Computed values

Calculations on U3Fe2Si7 (space group Cmmm) with r2SCAN meta-GGA yield a reflectance at 450 nm of 48 %, a reflectance at 550 nm of 52 %, a reflectance at 633 nm of 54 % and a reflectance at 650 nm of 54 %.
With r2SCAN+rVV10, we obtain for triclinic C4H8Li2N8O10 (space group #2) a density-of-states mass of conduction electrons of 9.6 m_e, a CB effective density of states at 300 K of 7.4e+20 per cm³, an energy difference between the first and second conduction bands of 0.35 eV, a hole effective mass m_p* of 7.5 m_e, a m*_DOS,h of 5.9 m_e and a N_V (300 K) of 3.6e+20 per cm³.
Calculations on rhombohedral SrCa2Zn2Ga2 (space group #166) with r2SCAN meta-GGA yield a 3d-projected electron count per Zn site in the occupied bands of 10, an occupied Zn 3d band center relative to the Fermi level of -7.30 eV, a 4s-projected electron count per Ga site in the occupied bands of 1.6, an occupied Ga 4s band center relative to the Fermi level of -6.09 eV, a 4p-projected electron count per Ga site in the occupied bands of 3.7 and an occupied Ga 4p band center relative to the Fermi level of -1.57 eV.
With r2SCAN meta-GGA, we obtain for rhombohedral Ti2Co3Si2 (space group #160) an ε_2 at 0.5 eV excluding the intraband (Drude) term of 2.8, an ε_2 at 0.75 eV excluding the intraband (Drude) term of 7.0, an ε_2 at 1 eV excluding the intraband (Drude) term of 18, an ε_2 at 1.25 eV excluding the intraband (Drude) term of 13, an ε_2 at 1.5 eV excluding the intraband (Drude) term of 11 and an ε_2 at 2 eV excluding the intraband (Drude) term of 20.
With r2SCAN+U shifted to the HSE06 gap, we obtain for trigonal Sr3MnSn2O9 (space group #164) an E_onset (direct absorption, α = 1/μm) of 3.35 eV, a calculated absorption onset relative to the band gap of 0.78 eV, an E_onset (direct absorption, α = 10/μm) of 3.69 eV, an optical absorption coefficient for vertical transitions at a wavelength of 589 nm of 0.00 per μm and a η_max of an ideal 0.5 μm thick solar cell (direct transitions only) of 2.0 %.
With r2SCAN meta-GGA, we obtain for Hf4CuInC2 (space group P-6m2) a ρλ along the worst axis of 46.9 ×10⁻¹⁶ Ω m².
With r2SCAN meta-GGA, we obtain for tetragonal Y2Sc2Ga2O (space group #139) an ω_p of 1.48 eV, a v_F,rms of 2.93 ×10⁵ m/s, a ρ·λ of 80.5 ×10⁻¹⁶ Ω m², a lowest Drude plasma frequency of 1.25 eV, a largest principal value of ω_p of 1.84 eV and a ρλ product along the best axis of 65.3 ×10⁻¹⁶ Ω m².
Calculations on triclinic C8H14N4O (space group #2) with r2SCAN+rVV10 yield a Pugh's ratio B/G of 1.98, a P-wave velocity V_P of 3.91 km s⁻¹, a transverse sound velocity of 2.15 km s⁻¹, an average speed of sound of 2.40 km s⁻¹, a Debye temperature T_D of 352 K and a minimal lattice thermal conductivity (k_min) of 1.1 W/(m K).